* ThSb2 [I4/mmm]: r²SCAN+rVV10 volume of the unit cell (12 atoms) 353.0 Å³
* Y2Ag2Al3 [C2/m]: r2SCAN volume of the unit cell 286.9 Å³, number of formula units Z 2, volume per atom 20.50 Å³
* Nb6BC3 [Amm2]: PET-OMAD-S (machine-learned potential) volume of the unit cell (20 atoms) 237.6 Å³
* CsCdN3O6 [R3]: PBEsol volume of the unit cell (hexagonal axes) 482.7 Å³, number of atoms in the cell 33
* Mn5Ge3 [P63/mcm]: r²SCAN+rVV10 volume of the unit cell (Z = 2) 220.6 Å³, volume per atom 13.79 Å³
* alpha-Sr2CrO4: r²SCAN+U volume of the unit cell 182.7 Å³, number of formula units Z 2
* SrSn4Se5 [Immm]: r2SCAN volume of the unit cell (Z = 2) 563.5 Å³
* Cr3Si-type Nb3Rh: r2SCAN volume of the unit cell 136.2 Å³, number of formula units Z 2
* BaDy2CuO5 [Pnma]: r²SCANh volume of the unit cell (36 atoms) 487.8 Å³
* PbSeO4 [P21/c]: r²SCAN+rVV10 volume of the unit cell (Z = 4) 354.1 Å³
* BaCu2GeP3 [P42/mmc]: r2SCAN volume of the unit cell (Z = 2) 280.1 Å³
* Zr7S8 [Fm-3m]: r2SCAN volume of the unit cell 1118 Å³, number of atoms in the cell 60